DFT results

formula	symmetry	method	magnetization M [μ_B/atom]
Ni2Mo3Cl14	P1	r2SCAN+U+rVV10	0.11
CaSiTeO6	P312	revTPSS	0.00
Zr3VZn8	R3m	DFT-r2SCAN	0.11
BaSn2	P-3m1	rev-vdW-DF2	0.00